Computed values

Compound	Symmetry	Method	Remark	Total moment μ_tot [μB per formula unit]
Sn2IrEu	Cmcm, No. 63	HSE06	other calculations of this phase find no net moment	7.04
TiLiKS3	C2/c, No. 15	r²SCAN	-	0.00
ErNaS2	R-3m, No. 166	r²SCAN	4f moments left out	0.00
Bi8W60Zr8Cs	Cmmm, No. 65	r2SCAN+rVV10	the magnetic order is undecided	2.96